Calculated properties

crystal; symmetry; theory; result
tetragonal Zr2Co2Ag; #127; r²SCAN with spin–orbit coupling; "orbital contribution to the Co magnetic moment with spins oriented along the c axis 0.050 Bohr magnetons; orbital moment μL of Co for spins parallel to the a axis 0.054 Bohr magnetons"
tetragonal CoCuSb; #129; r²SCAN with spin–orbit coupling; "orbital contribution to the Co magnetic moment with spins oriented along the c axis 0.069 Bohr magnetons; orbital moment μL of Co for spins parallel to the a axis 0.091 Bohr magnetons"
CrIr5P; P4/mmm; r²SCAN with spin–orbit coupling; "orbital contribution to the Cr magnetic moment with spins oriented along the c axis 0.113 Bohr magnetons; orbital moment μL of Cr for spins parallel to the a axis 0.068 Bohr magnetons"
rhombohedral HfZr3Mn8; #160; r²SCAN with spin–orbit coupling; orbital magnetic moment of hafnium with spins along [110] -0.003 Bohr magnetons
Y2Co2B2CN; P4mm; r²SCAN with spin–orbit coupling; "orbital contribution to the Co magnetic moment with spins oriented along the c axis 0.025 Bohr magnetons; orbital moment μL of Co for spins parallel to the a axis 0.049 Bohr magnetons"
rhombohedral Y3Fe7Ni2; #166; r²SCAN with spin–orbit coupling; "orbital contribution to the Ni magnetic moment with spins oriented along the c axis 0.039 Bohr magnetons; orbital moment μL of Ni for spins parallel to the a axis 0.056 Bohr magnetons"
tetragonal YCrIn5; #123; r²SCAN with spin–orbit coupling; "orbital contribution to the Cr magnetic moment with spins oriented along the c axis -0.040 Bohr magnetons; orbital moment μL of Cr for spins parallel to the a axis -0.029 Bohr magnetons"
orthorhombic Hf2Co2In; #71; r²SCAN with spin–orbit coupling; "orbital moment μL of Co for b-axis magnetisation 0.075 Bohr magnetons; orbital moment μL of In for b-axis magnetisation -0.001 Bohr magnetons; orbital moment μL of Co for spins parallel to the a axis 0.059 Bohr magnetons; orbital moment μL of In for spins parallel to the a axis -0.003 Bohr magnetons"
ZrMn4As2; P42/mnm; r²SCAN with spin–orbit coupling; orbital moment μL of Zr for spins parallel to the a axis 0.000 Bohr magnetons
WPd6Al; P4/mmm; r²SCAN with spin–orbit coupling; "orbital contribution to the W magnetic moment with spins oriented along the c axis -0.064 Bohr magnetons; orbital moment μL of W for spins parallel to the a axis -0.104 Bohr magnetons"
orthorhombic CoRu; #51; r²SCAN with spin–orbit coupling; "orbital moment μL of Co for b-axis magnetisation 0.067 Bohr magnetons; orbital moment μL of Ru for b-axis magnetisation -0.006 Bohr magnetons; orbital moment μL of Co for spins parallel to the a axis 0.070 Bohr magnetons"
cubic Y12Co6Ge; #204; r²SCAN with spin–orbit coupling; "orbital moment μL of Y for spins parallel to the a axis -0.004 Bohr magnetons; orbital moment μL of Co for spins parallel to the a axis 0.042 Bohr magnetons"
NbV2Fe3; P4/mmm; r²SCAN with spin–orbit coupling; "orbital contribution to the V magnetic moment with spins oriented along the c axis -0.022 Bohr magnetons; orbital moment μL of Nb for spins parallel to the a axis -0.008 Bohr magnetons; orbital moment μL of V for spins parallel to the a axis -0.024 Bohr magnetons"
monoclinic CoNi2; #12; r²SCAN with spin–orbit coupling; orbital moment μL of Co for b-axis magnetisation 0.079 Bohr magnetons
Mn2Pt9Al; P4/mmm; r²SCAN with spin–orbit coupling; "orbital contribution to the Al magnetic moment with spins oriented along the c axis 0.001 Bohr magnetons; orbital moment μL of Al for spins parallel to the a axis 0.003 Bohr magnetons"
cubic Fe15Ir; #221; r²SCAN with spin–orbit coupling; orbital moment μL of Ir for spins parallel to the a axis 0.022 Bohr magnetons
hexagonal Y2Ru3Al; #194; r²SCAN with spin–orbit coupling; orbital contribution to the Y magnetic moment with spins oriented along the c axis -0.002 Bohr magnetons
hexagonal Zr2Fe3Ga; #194; r²SCAN with spin–orbit coupling; orbital moment μL of Zr for spins parallel to the a axis -0.004 Bohr magnetons
tetragonal Co2NiPdN; #123; r²SCAN with spin–orbit coupling; "orbital contribution to the Ni magnetic moment with spins oriented along the c axis 0.048 Bohr magnetons; orbital contribution to the N magnetic moment with spins oriented along the c axis 0.004 Bohr magnetons; orbital moment μL of Co for spins parallel to the a axis 0.065 Bohr magnetons; orbital moment μL of Ni for spins parallel to the a axis 0.026 Bohr magnetons"
cubic CrV2O7; #205; r²SCAN with spin–orbit coupling; "orbital moment μL of Cr for spins parallel to the a axis -0.039 Bohr magnetons; orbital moment μL of V for spins parallel to the a axis -0.002 Bohr magnetons"
tetragonal Ti3MoCo2; #123; r²SCAN with spin–orbit coupling; "orbital contribution to the Co magnetic moment with spins oriented along the c axis 0.042 Bohr magnetons; orbital moment μL of Co for spins parallel to the a axis 0.040 Bohr magnetons"
rhombohedral Ta2Mn3Co; #166; r²SCAN with spin–orbit coupling; "orbital contribution to the Ta magnetic moment with spins oriented along the c axis -0.026 Bohr magnetons; orbital contribution to the Co magnetic moment with spins oriented along the c axis 0.115 Bohr magnetons; orbital moment μL of Co for spins parallel to the a axis 0.057 Bohr magnetons"
tetragonal Ta2FeCoIr2Zn2; #115; r²SCAN with spin–orbit coupling; orbital magnetic moment of cobalt with spins along [110] 0.046 Bohr magnetons
hexagonal NbCrIr6; #187; r²SCAN with spin–orbit coupling; "orbital contribution to the Cr magnetic moment with spins oriented along the c axis 0.087 Bohr magnetons; orbital moment μL of Cr for spins parallel to the a axis 0.072 Bohr magnetons"
orthorhombic Nb2MnB2; #71; r²SCAN with spin–orbit coupling; "orbital moment μL of Nb for b-axis magnetisation -0.005 Bohr magnetons; orbital contribution to the Nb magnetic moment with spins oriented along the c axis -0.002 Bohr magnetons"
cubic ScCo4Cu; #216; r²SCAN with spin–orbit coupling; "orbital moment μL of Sc for spins parallel to the a axis -0.011 Bohr magnetons; orbital moment μL of Co for spins parallel to the a axis 0.078 Bohr magnetons"
WCoNiRu; Pmmm; r²SCAN with spin–orbit coupling; "orbital contribution to the W magnetic moment with spins oriented along the c axis -0.006 Bohr magnetons; orbital contribution to the Co magnetic moment with spins oriented along the c axis 0.067 Bohr magnetons; orbital moment μL of Co for b-axis magnetisation 0.092 Bohr magnetons"
hexagonal Ca3FeN3; #176; r²SCAN with spin–orbit coupling; "orbital contribution to the Ca magnetic moment with spins oriented along the c axis -0.002 Bohr magnetons; orbital contribution to the Fe magnetic moment with spins oriented along the c axis -0.019 Bohr magnetons; orbital moment μL of Ca for spins parallel to the a axis 0.000 Bohr magnetons; orbital moment μL of N for spins parallel to the a axis 0.001 Bohr magnetons"
orthorhombic CoRhPd; #63; r²SCAN with spin–orbit coupling; "orbital moment μL of Co for b-axis magnetisation 0.084 Bohr magnetons; orbital moment μL of Pd for b-axis magnetisation 0.030 Bohr magnetons"
tetragonal NbVCo2; #123; r²SCAN with spin–orbit coupling; "orbital contribution to the Nb magnetic moment with spins oriented along the c axis -0.006 Bohr magnetons; orbital contribution to the V magnetic moment with spins oriented along the c axis 0.004 Bohr magnetons; orbital contribution to the Co magnetic moment with spins oriented along the c axis 0.051 Bohr magnetons; orbital moment μL of Nb for spins parallel to the a axis -0.005 Bohr magnetons; orbital moment μL of V for spins parallel to the a axis 0.002 Bohr magnetons; orbital moment μL of Co for spins parallel to the a axis 0.052 Bohr magnetons"
CsMn(CO3)2; P-1; r²SCAN with spin–orbit coupling; orbital moment per Mn atom for M ∥ [0.79 1 0.42] -0.025 Bohr magnetons
tetragonal Sc2MgFe; #123; r²SCAN with spin–orbit coupling; "orbital contribution to the Sc magnetic moment with spins oriented along the c axis -0.002 Bohr magnetons; orbital moment μL of Sc for spins parallel to the a axis -0.003 Bohr magnetons"